DFT results

According to AMSET without the carriers' screening of phonons (r2SCAN's bands fitted to HSE06's, with spin-orbit coupling), cubic TaAg3Te4 in P-43m (temperature: 600, bands: hse06, carriers: holes, doping: 19) has a Seebeck coefficient with 10¹⁹ holes per cm³ at 600 K by AMSET of 376 μV/K.

At the GGA-PBEsol level, tetragonal LiCaSb in I4/mmm shows a lowest optical phonon at the zone centre (negative if imaginary) of 64.50 cm⁻¹.